DFT results

Formula & Space group & Case & Theory & Remark & Result \\
\hline
Mg2NiO3 & C2/m & at 600 K & r2SCAN+U & - & phonon thermal conductivity in the a direction inside one 100 nm grain 8.1 W/(m K); lattice thermal conductivity along the b axis within a single 100 nm grain 7.5 W/(m K); κ$_{L}$ ∥ c (within one 100 nm grain) 7.2 W/(m K) \\
Mg3Hg2Te5 & I-4m2 & - & PBEsol & - & lowest optical-branch frequency at the BZ center (negative for an imaginary mode) 20.47 cm⁻¹ \\
Ba(ClO$_{3}$)$_{2}$·H$_{2}$O & #15 & K on the Ba site & r2SCAN with HSE06 band edges & further charges may be stable & number of unpaired electrons per defect of charge 0 1; number of unpaired electrons per defect of charge -1 0.00 \\
KCeCdBr6 & P-31c & - & HSE06 & - & theoretical smallest direct gap 4.25 eV \\
NiGeO$_{3}$ & #51 & - & HSE06 & - & theoretical E$_{gap}$ 2.87 eV \\
CrMnIrGa & #216 & - & r2SCAN & - & K$_{0}$ 166 GPa \\
β-Ca$_{3}$Al$_{2}$N$_{4}$ & - & Al-on-Ca antisite, 4e (0, 0.1, 0.25), under optimal growth conditions for forming this defect & r2SCAN with HSE06 band edges & - & formation energy at the VBM for charge state +1 0.00 eV; formation energy at the VBM for charge state 0 2.87 eV; formation energy at the VBM for charge state -1 6.19 eV \\
Ca5Au3 & P63/mcm & - & r2SCAN & - & optical dielectric constant (real part, 633 nm) -14; optical dielectric constant (imaginary part, 633 nm) 11 \\
PdCs2I2Cl2 & Pmm2, #25 & - & r2SCAN+rVV10 & - & Cs 5p PDOS per atom integrated over occupied states 6.0; centroid of the occupied Cs 5p PDOS (E$_{VBM}$ = 0) -7.16 eV; Pd 4d PDOS per atom integrated over occupied states 9.0; centroid of the occupied Pd 4d PDOS (E$_{VBM}$ = 0) -1.55 eV; I 5p PDOS per atom integrated over occupied states 5.4; centroid of the occupied I 5p PDOS (E$_{VBM}$ = 0) -1.34 eV \\
Cr$_{2}$FeIr$_{9}$ & #164 & - & PBEsol+SOC & doubtful: it includes the strain energy of another functional's geometry & mixing enthalpy with respect to Pm-3m FeIr$_{3}$ and Pm-3m CrIr$_{3}$ -3.492 meV/atom \\
Sc$_{4}$MgCu$_{5}$ & #123 & - & r2SCAN & - & worst-axis resistivity scaling figure of merit ρ$_{0}$ × λ 12.2 ×10⁻¹⁶ Ω m² \\
Ba$_{3}$NF$_{3}$ & #11 & S on the F site, 2e site (0.65, 0.25, 0.61) & r2SCAN with HSE06 band edges & further charges may be stable & photoluminescence linewidth at 300 K for recombination of a conduction-band electron with the defect in charge state 0 0.46 eV \\